With r2SCAN+rVV10, we obtain for BiSc₅Te₄ (Immm) an average Bader volume of Bi of 39.6 Å3, an average Bader volume of Sc of 12.6 Å3 and an average Bader volume of Te of 38.0 Å3.